First-principles data

Mn3Ti3Sb2O16 [P1] by r²SCAN+U → valence band edge splitting ΔE_v between spin channels 1.40 eV, energy separation between the spin-up and spin-down conduction band minima 0.76 eV